| crystal | symmetry | theory | result |
|---|---|---|---|
| Al2InGa3P6 | Cm | GFN1-xTB (tight binding) | unit cell volume (24 atoms) 540.8 Å³ |
| AgNaO | I4/mmm | MACE-MPA-0+D3(BJ) (machine-learned potential) | cell volume (24 atoms) 417.1 Å³; volume per atom 17.38 Å³ |
| Mg4SSe3 | Cm | HSE06 | cell volume V 406.5 Å³; number of atoms in the cell 16; volume per atom 25.40 Å³ |
| ordered Sn$_{0.2}$Ge$_{0.8}$Te | I4/mmm | r2SCAN+rVV10 | unit cell volume (20 atoms) 547.6 Å³ |
| O$_{6}$Pt$_{3}$Zn | Cmmm | r2SCAN | volume of the unit cell (Z = 2) 224.2 Å³; volume per atom 11.21 Å³ |
| O$_{6}$Sc$_{4}$Sr | Cmcm | r2SCAN | unit cell volume 530.2 Å³; number of formula units Z 4; volume per atom 12.05 Å³ |
| B2AsSb | P-4m2 | PBE | volume of the conventional unit cell 64.86 Å³; number of atoms in the cell 4; volume per atom 16.22 Å³ |
| Mg2Se3S | R-3 | SCAN | unit cell volume (hexagonal axes) 775.1 Å³; number of atoms in the cell 36; volume per atom 21.53 Å³ |